Simulation summary

## Gd$_{3}$Au$_{7}$Sn$_{3}$ (P6$_{3}$/m)
r²SCAN results
states at the Fermi level per eV per atom of its element (Gd 5d): 0.68
states at the Fermi level per eV per atom of its element (Gd 4f): 0.045
states at the Fermi level per eV per atom of its element (Au 5d): 0.089
states at the Fermi level per eV per atom of its element (Sn 5s): 0.043
states at the Fermi level per eV per atom of its element (Sn 5p): 0.48

## Mg$_{3}$Ta$_{2}$Al$_{18}$ (Fd$\bar{3}$m)
r²SCAN results
states at the Fermi level per eV per atom of its element (Ta 5d): 0.52
states at the Fermi level per eV per atom of its element (Al 3p): 0.23

## TiNbGeC (P$\bar{6}$m2)
r²SCAN results
states at the Fermi level per eV per atom of its element (Ti 3d): 0.90
states at the Fermi level per eV per atom of its element (Nb 4d): 1.09
states at the Fermi level per eV per atom of its element (Ge 4s): 0.037
states at the Fermi level per eV per atom of its element (Ge 4p): 0.30
states at the Fermi level per eV per atom of its element (C 2p): 0.084

## HfBi (Pmmn)
r2SCAN+rVV10 results
states at the Fermi level per eV per atom of its element (Hf 5d): 0.47
states at the Fermi level per eV per atom of its element (Bi 6s): 0.029
states at the Fermi level per eV per atom of its element (Bi 6p): 0.23

## La$_{2}$ZnGe$_{3}$ (Fmmm)
r²SCAN results
states at the Fermi level per eV per atom of its element (La 5d): 0.53
states at the Fermi level per eV per atom of its element (La 4f): 0.10
states at the Fermi level per eV per atom of its element (Zn 3d): 0.011
states at the Fermi level per eV per atom of its element (Ge 4s): 0.076
states at the Fermi level per eV per atom of its element (Ge 4p): 0.17

## TaVB$_{4}$ (Immm)
r²SCAN results
states at the Fermi level per eV per atom of its element (Ta 5d): 0.33
states at the Fermi level per eV per atom of its element (V 3d): 0.90
states at the Fermi level per eV per atom of its element (B 2p): 0.064

## CaNpP$_{2}$ (R$\bar{3}$m)
r²SCAN results
states at the Fermi level per eV per atom of its element (Ca 3d): 0.072
states at the Fermi level per eV per atom of its element (Np 6d): 0.15
states at the Fermi level per eV per atom of its element (Np 5f): 0.78
states at the Fermi level per eV per atom of its element (P 3p): 0.083

## BaCa$_{2}$Zn$_{2}$ (P2$_{1}$/m)
r²SCAN results
states at the Fermi level per eV per atom of its element (Ba 5d): 1.14
states at the Fermi level per eV per atom of its element (Ca 3d): 0.70
states at the Fermi level per eV per atom of its element (Zn 3d): 0.005